{"formula": "CdCu₃SnSiO₈", "sg": "No. 160", "xc": "PBEsol", "unit cell volume (hexagonal axes) [Å³]": 470.3, "number of formula units Z": 3}
{"formula": "CrCo₂", "sg": "No. 139", "xc": "PBEsol", "unit cell volume [Å³]": 61.51, "number of formula units Z": 2, "volume per atom [Å³]": 10.25}
{"formula": "Ge₃C", "sg": "No. 187", "xc": "r2SCAN", "unit cell volume (8 atoms) [Å³]": 139.1}
{"formula": "V₃Al", "sg": "No. 223", "xc": "PBEsol", "unit cell volume (Z = 2) [Å³]": 107.3}
{"formula": "Au4GeBi", "sg": "F-43m", "xc": "r2SCAN", "unit cell volume (24 atoms) [Å³]": 493.9}
{"formula": "Sr₃Rh₈B₆", "sg": "No. 69", "xc": "r2SCAN", "unit cell volume (Z = 4) [Å³]": 950.6}
{"formula": "CTGS (Ca₃Ga₃TaSi₂O₁₄)", "xc": "LAK", "unit cell volume (23 atoms) [Å³]": 288.7}
{"formula": "NaZnAs", "sg": "P4/nmm", "xc": "r2SCAN+rVV10", "unit cell volume [Å³]": 119.1, "number of atoms in the cell": 6}
{"formula": "Au₃PdCu₄Sn₄", "sg": "No. 38", "xc": "rSCAN", "unit cell volume [Å³]": 425.7, "number of formula units Z": 2}
{"formula": "As₉Se₄S₂", "sg": "No. 2", "xc": "PBEsol", "unit cell volume [Å³]": 317.3, "number of formula units Z": 1}
{"formula": "CaGa₂O(BO₃)₂", "sg": "No. 155", "xc": "r2SCAN", "unit cell volume (hexagonal axes) [Å³]": 494.6, "number of formula units Z": 3}
{"formula": "Ti₃TaNb₂W₃Al₃", "sg": "No. 44", "xc": "PET-OMat-S+D3(BJ) (machine-learned potential)", "unit cell volume (Z = 2) [Å³]": 385.2, "volume per atom [Å³]": 16.05}